| formula | symmetry | method | result |
|---|---|---|---|
| L10 TaIr | - | PBEsol | unit-cell volume (2 atoms) 31.23 Å³; volume per atom 15.61 Å³ |
| Mo$_{2}$B$_{3}$ | Imm2, No. 44 | MS0 | unit-cell volume 96.33 Å³; number of atoms in the cell 10 |
| Ag$_{5}$H$_{4}$F | R$\bar{3}$m, No. 166 | OFR2 | unit-cell volume (hexagonal axes) 326.1 Å³; number of formula units Z 3 |
| ZrCu$_{4}$Sn | F$\bar{4}$3m, No. 216 | r²SCAN | unit-cell volume 354.2 Å³; number of atoms in the cell 24; volume per atom 14.76 Å³ |
| CoAg | R$\bar{3}$m, No. 166 | LDA | unit-cell volume (hexagonal axes, Z = 3) 79.81 Å³ |
| Ba$_{2}$SrGa$_{2}$ | P$\bar{3}$m1, No. 164 | PBEsol | unit-cell volume 181.2 Å³; number of formula units Z 1 |
| BaZnSbF | P4/nmm | PBEsol+D3(BJ) | unit-cell volume (8 atoms) 178.8 Å³; volume per atom 22.35 Å³ |
| cesium hexafluoroplatinate(IV) | P$\bar{3}$m1, No. 164 | LDA | unit-cell volume 150.7 Å³; number of formula units Z 1; volume per atom 16.74 Å³ |
| Ca$_{3}$Ti$_{2}$O$_{7}$ | Cmc2$_{1}$, No. 36 | r²SCAN | unit-cell volume 571.2 Å³; number of formula units Z 4; volume per atom 11.90 Å³ |
| SnZnSeTe | R3m, No. 160 | PET-OMAD-S (machine-learned potential) | unit-cell volume (hexagonal axes) 291.4 Å³; number of atoms in the cell 12 |
| BiCuF$_{5}$ | C2/c, No. 15 | r²SCAN+U | unit-cell volume 431.8 Å³; number of formula units Z 4 |
| Li$_{2}$SrAsP | I4mm, No. 107 | AM05 | unit-cell volume (10 atoms) 191.2 Å³ |
| W10O29 | P2/m | r²SCAN+U | unit-cell volume (Z = 2) 1080 Å³ |
| RbBiSeTe | R3m, No. 160 | HSEsol | unit-cell volume (hexagonal axes) 410.0 Å³; number of atoms in the cell 12 |
| Mg4ZnCdO6 | C2 | PET-MAD-S 1.6 (machine-learned potential) | unit-cell volume 241.4 Å³; number of atoms in the cell 24 |
| LaNiCd | P$\bar{6}$2m, No. 189 | MACE-MPA-0 (machine-learned potential) | unit-cell volume (Z = 3) 203.3 Å³; volume per atom 22.59 Å³ |